Compound; Space group; Theory; Result
CuO₃Zn₂; P3m1, no. 156; r²SCAN; "conventional cell volume (12 atoms) 140.2 Å³; volume per atom 11.68 Å³"
O₁₃Sb₆; Cm, no. 8; PBE; conventional cell volume (Z = 2) 581.8 Å³